Compound, Symmetry, Case, experiment, Theory, Remark, Result
SrCe2O4, Pnma, -, -, r2SCAN+U, -, average volume per atom 16.3 Å³ per atom
Mg2ScUO6, "R3, no. 146", -, -, r2SCAN+U, -, VB1–VB2 splitting in the spin channel of the VBM 1.24 eV; energy distance to the opposite-spin VBM 1.20 eV
SrMg2As2, "P-3m1, no. 164", H_i center, -, DD-RSH-CAM, -, charge-state transition level (1+/1−) referenced to the VBM 1.04 eV; charge-state transition level (1+/1−) under the CBM 1.10 eV
Si5O(PO4)6 (silicon oxide phosphate), "R-3, no. 148", "Nb_Si center, Wyckoff 6c, x = 0, y = 0, z = 0.18", -, HSE06, further charges may be stable, charge-state transition level (1+/0) referenced to the VBM 3.73 eV; charge-state transition level (1+/0) under the CBM 4.11 eV; charge-state transition level (0/1−) referenced to the VBM 5.50 eV; charge-state transition level (0/1−) under the CBM 2.35 eV; charge-state transition level (1−/3−) referenced to the VBM 6.24 eV; charge-state transition level (1−/3−) under the CBM 1.60 eV
ordered Mg0.8Cd0.2S, "I-4m2, no. 119", -, -, r2SCAN, -, shear modulus G 20 GPa; modulus of elasticity 54 GPa
SiSTe, "P2/m, no. 10", -, -, rVV10, -, average volume per atom 23.7 Å³ per atom
TaNi2Ag, "P4/mmm, no. 123", -, -, PBEsol, -, average volume per atom 13.9 Å³ per atom
vysotskite (palladium sulfide), "P42/m, no. 84", (120)-oriented surface, -, r2SCAN, -, surface formation energy 0.89 J m-2
Ge39Te37Se24 glass, -, -, -, r2SCAN, a learned potential made the glass, εs 17.468
P-62m CaAgP(10-10) on Pnma SrZnO2(101), -, -, -, r2SCAN+rVV10, -, separation work 1.28 J m-2; smallest cross-interface atomic separation 2.23 Å; interface dipole (ID) -0.0177 eV
BiNF3, "C2/c, no. 15", -, -, r2SCAN, -, electron band mass 4.00 m₀
amorphous Si84Al16 oxynitride with 59% N, -, -, -, r2SCAN+rVV10, a learned potential made the glass, harmonic vibrational heat capacity per unit mass at 500 K 0.966 J/g·K; harmonic vibrational heat capacity per unit mass at 600 K 1.03 J/g·K
Ta6W5Cr, "Immm, no. 71", -, -, r2SCAN, -, average volume per atom 16.6 Å³ per atom
gamma-calcium sulfate, "P6222, no. 180", -, "refractive index = 1.505 (soluble anhydrite); CaSO4 (anhydrite, Cmcm): size of the birefringence = 0.044 (at 589 nm)", "r2SCAN, of the electrons alone, at long wavelengths", -, birefringence Δn 0.066; index of refraction (n) 1.529
InGaAlP3, "Cmc21, no. 36", -, -, r2SCAN+D3(BJ), -, hole conductivity effective mass (directional harmonic mean) 0.341 m₀
Ca3UO6 (tricalcium uranate), "P21/c, no. 14", -, -, r2SCAN, -, phonon cutoff frequency 727 cm^-1; arithmetic mean of the phonon frequencies 302 cm^-1; equivalent Debye temperature for the first phonon frequency moment 580 K; maximum phonon gap 23 cm^-1; zero-point vibrational energy (ZPVE) 56.2 meV/atom; cv at 298 K 0.450 J/g·K